| Compound | Space group | Theory | Result |
|---|---|---|---|
| MgZrPt2 | Fm-3m | DFT (r2SCAN) | imaginary part of the dielectric constant due to interband transitions at 3 eV 7.6; imaginary part of the dielectric constant due to interband transitions at 5 eV 13 |
| Zr6CuSn2 | P-62m | DFT (r2SCAN) | imaginary part of the dielectric constant due to interband transitions at 3 eV 13; imaginary part of the dielectric constant due to interband transitions at 5 eV 8.5 |
| RhIr<sub>2</sub>Pt | R3m | DFT (r2SCAN) | imaginary part of the dielectric constant due to interband transitions at 3 eV 14; imaginary part of the dielectric constant due to interband transitions at 5 eV 4.9 |
| Sc<sub>4</sub>SiSeS<sub>2</sub> | P2/m | DFT (r2SCAN) | imaginary part of the dielectric constant due to interband transitions at 0.5 eV 13; imaginary part of the dielectric constant due to interband transitions at 0.75 eV 12; imaginary part of the dielectric constant due to interband transitions at 1 eV 7.5; imaginary part of the dielectric constant due to interband transitions at 1.25 eV 7.4; imaginary part of the dielectric constant due to interband transitions at 1.5 eV 7.1; imaginary part of the dielectric constant due to interband transitions at 2 eV 9.7 |
| TiPd<sub>8</sub>In<sub>2</sub> | C2/m | DFT (r2SCAN) | imaginary part of the dielectric constant due to interband transitions at 3 eV 13; imaginary part of the dielectric constant due to interband transitions at 5 eV 5.6 |
| Y<sub>2</sub>Zn<sub>3</sub>In<sub>3</sub> | Pmmm | DFT (r2SCAN) | imaginary part of the dielectric constant due to interband transitions at 0.5 eV 31; imaginary part of the dielectric constant due to interband transitions at 0.75 eV 26; imaginary part of the dielectric constant due to interband transitions at 1 eV 27; imaginary part of the dielectric constant due to interband transitions at 1.25 eV 31; imaginary part of the dielectric constant due to interband transitions at 1.5 eV 40; imaginary part of the dielectric constant due to interband transitions at 2 eV 31 |
| Ni<sub>3</sub>Pt<sub>2</sub>Al<sub>4</sub> | C2/m | DFT (r2SCAN) | imaginary part of the dielectric constant due to interband transitions at 0.5 eV 57; imaginary part of the dielectric constant due to interband transitions at 0.75 eV 39; imaginary part of the dielectric constant due to interband transitions at 1 eV 30; imaginary part of the dielectric constant due to interband transitions at 1.25 eV 19; imaginary part of the dielectric constant due to interband transitions at 1.5 eV 16; imaginary part of the dielectric constant due to interband transitions at 2 eV 13 |
| Zr<sub>2</sub>MnFe<sub>3</sub> | P6<sub>3</sub>/mmc | DFT (r2SCAN) | imaginary part of the dielectric constant due to interband transitions at 0.5 eV 52; imaginary part of the dielectric constant due to interband transitions at 0.75 eV 60; imaginary part of the dielectric constant due to interband transitions at 1 eV 36; imaginary part of the dielectric constant due to interband transitions at 1.25 eV 34; imaginary part of the dielectric constant due to interband transitions at 1.5 eV 34; imaginary part of the dielectric constant due to interband transitions at 2 eV 28 |
| Pd<sub>8</sub>Cu<sub>2</sub>Al | C2/m | DFT (r2SCAN) | imaginary part of the dielectric constant due to interband transitions at 0.5 eV 83; imaginary part of the dielectric constant due to interband transitions at 0.75 eV 62; imaginary part of the dielectric constant due to interband transitions at 1 eV 49; imaginary part of the dielectric constant due to interband transitions at 1.25 eV 38; imaginary part of the dielectric constant due to interband transitions at 1.5 eV 29; imaginary part of the dielectric constant due to interband transitions at 2 eV 19 |
| SrCu<sub>10</sub>In | Pmmm | DFT (r2SCAN) | imaginary part of the dielectric constant due to interband transitions at 0.5 eV 81; imaginary part of the dielectric constant due to interband transitions at 0.75 eV 57; imaginary part of the dielectric constant due to interband transitions at 1 eV 43; imaginary part of the dielectric constant due to interband transitions at 1.25 eV 28; imaginary part of the dielectric constant due to interband transitions at 1.5 eV 20; imaginary part of the dielectric constant due to interband transitions at 2 eV 12 |
| TiNb<sub>2</sub>Rh<sub>9</sub> | P4/mmm | DFT (r2SCAN) | imaginary part of the dielectric constant due to interband transitions at 0.5 eV 20; imaginary part of the dielectric constant due to interband transitions at 0.75 eV 31; imaginary part of the dielectric constant due to interband transitions at 1 eV 54; imaginary part of the dielectric constant due to interband transitions at 1.25 eV 36; imaginary part of the dielectric constant due to interband transitions at 1.5 eV 40; imaginary part of the dielectric constant due to interband transitions at 2 eV 43 |
| YPd7Sn2 | I4/mmm | DFT (r2SCAN) | imaginary part of the dielectric constant due to interband transitions at 0.5 eV 46; imaginary part of the dielectric constant due to interband transitions at 0.75 eV 33; imaginary part of the dielectric constant due to interband transitions at 1 eV 20; imaginary part of the dielectric constant due to interband transitions at 1.25 eV 18; imaginary part of the dielectric constant due to interband transitions at 1.5 eV 19; imaginary part of the dielectric constant due to interband transitions at 2 eV 26 |
| La<sub>3</sub>Ir<sub>7</sub>Zn<sub>2</sub> | R-3m | DFT (r2SCAN) | imaginary part of the dielectric constant due to interband transitions at 0.5 eV 93; imaginary part of the dielectric constant due to interband transitions at 0.75 eV 70; imaginary part of the dielectric constant due to interband transitions at 1 eV 53; imaginary part of the dielectric constant due to interband transitions at 1.25 eV 48; imaginary part of the dielectric constant due to interband transitions at 1.5 eV 44; imaginary part of the dielectric constant due to interband transitions at 2 eV 26 |
| SrLa<sub>2</sub>Ag<sub>2</sub> | Cmcm | DFT (r2SCAN) | imaginary part of the dielectric constant due to interband transitions at 3 eV 7.8; imaginary part of the dielectric constant due to interband transitions at 5 eV 4.8 |
| La4C2S | R-3m | r²SCAN+rVV10 | imaginary part of the dielectric constant due to interband transitions at 3 eV 7.6; imaginary part of the dielectric constant due to interband transitions at 5 eV 4.9 |
| Nb2PtGa | P4/mmm | DFT (r2SCAN) | imaginary part of the dielectric constant due to interband transitions at 3 eV 10; imaginary part of the dielectric constant due to interband transitions at 5 eV 9.4 |